Computed values

GaN5O14 [I-4] was studied in MACE-MPA-0+D3(BJ) (machine-learned potential), where its volume of the conventional unit cell (40 atoms) equals 561.6 Å³. Sc2SSe2 [Immm] was studied in PBEsol, where its volume of the unit cell (10 atoms) equals 222.9 Å³. Within r2SCAN, ordered Na0.75Li0.25Cl0.5I0.5 [C2] is found to have a unit-cell volume (16 atoms) of 530.7 Å³. Within LDA, B19 MoRh is found to have a cell volume (4 atoms) of 56.33 Å³ and a volume per atom of 14.08 Å³. In3SbP2As2 [Amm2] was studied in r2SCAN, where its cell volume V (Z = 2) equals 455.1 Å³. Co2PCl [R3m] was studied in rev-vdW-DF2, where its unit cell volume (hexagonal axes, Z = 3) equals 198.5 Å³. LuPd2Au [C2/m] was studied in PET-OMat-S (machine-learned potential), where its volume of the conventional unit cell (8 atoms) equals 139.7 Å³. Within PET-OMat-S (machine-learned potential), B5P2AsSb2 [C2] is found to have a unit cell volume of 290.9 Å³ and a number of formula units Z of 2.